Pr3RuI3 (P21/m, monoclinic), (100)-oriented surface, terminated by I over I and Pr by r2SCAN+rVV10 => mean tensile surface stress (τ_11 + τ_22)/2 0.1 N/m
HgSn3SbP (P21/m, monoclinic), (10-1)-oriented surface, terminated by Hg over Sn and SnSb by r2SCAN+rVV10 => mean tensile surface stress (τ_11 + τ_22)/2 0.0 N/m